Computed values

[r2SCAN+U] Zn2TaMoO6 (space group P21/m): EFG Vzz (Ta) = 40.9 ×10²¹ V/m², Ta-site field-gradient asymmetry parameter = 0.29, magnitude of the Ta quadrupole coupling constant = 3138 MHz, max. NQR freq. (Ta) = 667 MHz, EFG Vzz (Mo) = 4.54 ×10²¹ V/m², Mo-site field-gradient asymmetry parameter = 0.83
[DFT (r2SCAN)] CaBiRhO6 (space group P-31c): EFG Vzz (Ca) = -0.60 ×10²¹ V/m², Ca-site field-gradient asymmetry parameter = 0.00, magnitude of the Ca quadrupole coupling constant = 0.596 MHz, max. NQR freq. (Ca) = 0.128 MHz, EFG Vzz (Bi) = 18.8 ×10²¹ V/m², Bi-site field-gradient asymmetry parameter = 0.00
[r2SCAN+rVV10] Li3PaTi2Te6 (space group C2/m): EFG Vzz (Ti) = 3.40 ×10²¹ V/m², Ti-site field-gradient asymmetry parameter = 0.23, magnitude of the Ti quadrupole coupling constant = 20.3 MHz, max. NQR freq. (Ti) = 4.33 MHz
[DFT (r2SCAN)] TlPd3O4 (space group Fm-3m): EFG Vzz (O) = -6.88 ×10²¹ V/m², O-site field-gradient asymmetry parameter = 0.00, magnitude of the O quadrupole coupling constant = 4.26 MHz, max. NQR freq. (O) = 1.28 MHz
[DFT (r2SCAN)] Li8PbSn2 (space group R-3m): EFG Vzz (Pb) = -24.4 ×10²¹ V/m², Pb-site field-gradient asymmetry parameter = 0.00, EFG Vzz (Sn) = 6.62 ×10²¹ V/m², Sn-site field-gradient asymmetry parameter = 0.00
[r2SCAN+U] TlCeSn2Br8 (space group P2/m): EFG Vzz (Tl) = -5.15 ×10²¹ V/m², Tl-site field-gradient asymmetry parameter = 0.55, EFG Vzz (Sn) = -3.95 ×10²¹ V/m², Sn-site field-gradient asymmetry parameter = 0.40
[DFT (r2SCAN)] AgPdTe (space group P4/nmm): EFG Vzz (Ag) = -3.06 ×10²¹ V/m², Ag-site field-gradient asymmetry parameter = 0.00, EFG Vzz (Pd) = 2.86 ×10²¹ V/m², Pd-site field-gradient asymmetry parameter = 0.00, magnitude of the Pd quadrupole coupling constant = 45.7 MHz, max. NQR freq. (Pd) = 13.7 MHz
[DFT (r2SCAN)] HfPtGe (space group Pnma): EFG Vzz (Hf) = -8.80 ×10²¹ V/m², Hf-site field-gradient asymmetry parameter = 0.18, magnitude of the Hf quadrupole coupling constant = 717 MHz, max. NQR freq. (Hf) = 153 MHz, EFG Vzz (Ge) = 5.37 ×10²¹ V/m², Ge-site field-gradient asymmetry parameter = 0.10
[DFT (r2SCAN)] Y3PdGa3Ge2 (space group P-62m): EFG Vzz (Y) = -1.95 ×10²¹ V/m², Y-site field-gradient asymmetry parameter = 0.09, EFG Vzz (Pd) = -1.32 ×10²¹ V/m², Pd-site field-gradient asymmetry parameter = 0.00, magnitude of the Pd quadrupole coupling constant = 21.0 MHz, max. NQR freq. (Pd) = 6.30 MHz
[DFT (r2SCAN)] Sc2Re3Si4 (space group P41212): EFG Vzz (Sc) = -1.98 ×10²¹ V/m², Sc-site field-gradient asymmetry parameter = 0.46, magnitude of the Sc quadrupole coupling constant = 10.6 MHz, max. NQR freq. (Sc) = 2.21 MHz
[DFT (r2SCAN)] NiMn5S8 (space group F-43m): EFG Vzz (Ni) = 0.00 ×10²¹ V/m²
[DFT (r2SCAN)] MgPd4Cu (space group C2/m): EFG Vzz (Mg) = -0.20 ×10²¹ V/m², Mg-site field-gradient asymmetry parameter = 0.07, magnitude of the Mg quadrupole coupling constant = 0.962 MHz, max. NQR freq. (Mg) = 0.288 MHz, EFG Vzz (Cu) = 0.99 ×10²¹ V/m², Cu-site field-gradient asymmetry parameter = 0.31
[r2SCAN+rVV10] C12H36AgBiI12N4 (space group P-1): EFG Vzz (Ag) = -15.6 ×10²¹ V/m², Ag-site field-gradient asymmetry parameter = 0.11, EFG Vzz (Bi) = -1.62 ×10²¹ V/m², Bi-site field-gradient asymmetry parameter = 0.82, magnitude of the Bi quadrupole coupling constant = 16.6 MHz, max. NQR freq. (Bi) = 2.60 MHz
[DFT (r2SCAN)] Ba2NiPdIn4 (space group Amm2): EFG Vzz (Ni) = -2.50 ×10²¹ V/m², Ni-site field-gradient asymmetry parameter = 0.53, magnitude of the Ni quadrupole coupling constant = 9.79 MHz, max. NQR freq. (Ni) = 5.11 MHz, EFG Vzz (Pd) = 7.47 ×10²¹ V/m², Pd-site field-gradient asymmetry parameter = 0.01
[DFT (r2SCAN)] CaAg4ZnIn2 (space group R-3m): EFG Vzz (Ca) = -0.26 ×10²¹ V/m², Ca-site field-gradient asymmetry parameter = 0.00, magnitude of the Ca quadrupole coupling constant = 0.259 MHz, max. NQR freq. (Ca) = 0.056 MHz, EFG Vzz (Zn) = 0.26 ×10²¹ V/m², Zn-site field-gradient asymmetry parameter = 0.00
[r2SCAN+rVV10] C13H13ClN4O6 (space group P-1): EFG Vzz (Cl) = 1.08 ×10²¹ V/m², Cl-site field-gradient asymmetry parameter = 0.12, magnitude of the Cl quadrupole coupling constant = 2.14 MHz, max. NQR freq. (Cl) = 1.07 MHz